{"compound": "Cd4STe3", "space_group": "#156", "method": "DFT-r2SCAN", "conventional cell volume [Å³]": 260.9, "number of formula units Z": 1}
{"compound": "IrO16Zn7", "space_group": "#1", "method": "DFT-r2SCAN", "conventional cell volume (24 atoms) [Å³]": 236.4, "volume per atom [Å³]": 9.850}
{"compound": "Sc3Ni2Cd", "space_group": "P4/mmm", "method": "MS1", "conventional cell volume (6 atoms) [Å³]": 106.5, "volume per atom [Å³]": 17.75}
{"compound": "Ge4Y5", "space_group": "#64", "method": "DFT-r2SCAN", "conventional cell volume (Z = 4) [Å³]": 877.0}